When hole carriers in rubidium tetrafluoroborate (space group Pnma) is calculated with HSE06 + spin-orbit coupling (remark: The holes are so heavy that they may hop rather than move in bands, which the calculation assumes), the S at carrier concentration 1e+18 cm⁻³ and T = 900 K is 961 μV K⁻¹, the S at carrier concentration 1e+19 cm⁻³ and T = 900 K is 762 μV K⁻¹, the S at carrier concentration 1e+20 cm⁻³ and T = 900 K is 564 μV K⁻¹ and the S at carrier concentration 1e+21 cm⁻³ and T = 900 K is 365 μV K⁻¹.

We ran r2SCAN + spin-orbit coupling on hole carriers in Ag2CdSnTe4 (space group I-42m) (remark: The undoped crystal's own electrons and holes change the coefficient by 10 μV/K or more up to 10¹⁹ per cm³ at 300 K, up to 10¹⁹ at 600 K and up to 10²⁰ at 900 K, and the second set's often at heavier doping and lower temperature too. Those values, of which some even have their sign reversed, hang on the gap, and on giving electrons and holes the same relaxation time. r2SCAN usually makes a gap too narrow. HSE06 gives these bands a gap of 0.38 eV) and found that its S at carrier concentration 1e+18 cm⁻³ and T = 900 K is -62 μV K⁻¹, its S at carrier concentration 1e+19 cm⁻³ and T = 900 K is -6 μV K⁻¹, its S at carrier concentration 1e+20 cm⁻³ and T = 900 K is 191 μV K⁻¹ and its S at carrier concentration 1e+21 cm⁻³ and T = 900 K is 102 μV K⁻¹.